* hexagonal tantalum diboride: DFT (r2SCAN) unit cell volume (3 atoms) 27.39 Å³, volume per atom 9.130 Å³